Simulation summary

Ce2CoSe4 [P21] by r²SCAN (remark: not an altermagnet) => spin polarisation of a current along its best direction 0.00 %, largest altermagnetic splitting 0.00 eV, mean altermagnetic splitting 0.000 eV